First-principles data

Compound & Space group & Theory & Theoretical energy band gap [eV] \\
\hline
rhombohedral CoNi$_{2}$Ag & R$\bar{3}$m, no. 166 & GGA-PBEsol & 0.0 \\
hexagonal Sc$_{6}$MoBi$_{2}$ & P$\bar{6}$2m, no. 189 & r2SCAN meta-GGA & 0.0 \\